Computed values

| Crystal | Space group | Case | Functional | Remark | E_form (EF at midgap) [eV] |
|---|---|---|---|---|---|
| Ag2BeSnSe4 | I-42m | interstitial H, in the growth that favours it most | r2SCAN+rVV10 with HSE06 band edges | further charges may be stable | 1.28 |